First-principles data

[r2SCANh] KAg2PS4 in I-42m: formation energy from the elements = -0.63 eV atom⁻¹
[HSE06 with r2SCAN's spin-orbit shift] bilayer with ZrS3 on top of MgAl2Se4: theoretical band gap Eg of MgAl2Se4 = 2.10 eV, theoretical band gap Eg of ZrS3 = 2.01 eV
[r²SCAN] Ti6Ir7Ga16 in Fm-3m, #225: shear modulus G = 58 GPa
[r2SCAN+rVV10] Hg3ZnSe4 in I-42m: magnetization M = 0.00 μ_B/atom